Computed values

C₃H₁₂GaN (space group R3m) | SCAN+rVV10 | volume of the conventional unit cell (hexagonal axes, Z = 3) 455.0 Å³
AlCaPt₂Ti (space group I4̄m2) | OFR2 | volume of the conventional unit cell (10 atoms) 189.7 Å³ | volume per atom 18.97 Å³
KSrPuBr6 (space group P-31c) | r2SCAN+U | cell volume 712.6 Å³ | number of atoms in the cell 18 | volume per atom 39.59 Å³
AlGaIn₂Sb₄ (space group P3m1) | BEEF-vdW | volume of the unit cell (8 atoms) 271.4 Å³
Al₂Ba₃In₄ (space group C2/m) | HSE06 | unit cell volume (18 atoms) 583.4 Å³
Mn₃Pd₇ (space group Cmmm) | r2SCAN+rVV10 | unit cell volume 292.6 Å³ | number of formula units Z 2 | volume per atom 14.63 Å³
BaAuZnGe2 (space group I4mm) | HSEsol+SOC | unit cell volume 217.6 Å³ | number of atoms in the cell 10
MgO₂Zn (space group P3m1) | PBEsol+U+D4 | unit-cell volume 113.1 Å³ | number of formula units Z 3
BaGaHSn (space group P3m1) | PET-MAD-S 1.6 (machine-learned potential) | cell volume V (4 atoms) 96.59 Å³
Mg₃Pd₂Y (space group P6/mmm) | PBEsol | cell volume V (Z = 1) 117.4 Å³ | volume per atom 19.56 Å³
LaIr2Ga2 (space group I4/mmm) | r2SCAN+SOC | conventional cell volume 188.3 Å³ | number of atoms in the cell 10 | volume per atom 18.83 Å³
AlGa₃N₄ (space group P3m1) | GFN1-xTB (tight binding) | volume of the unit cell (8 atoms) 102.5 Å³ | volume per atom 12.82 Å³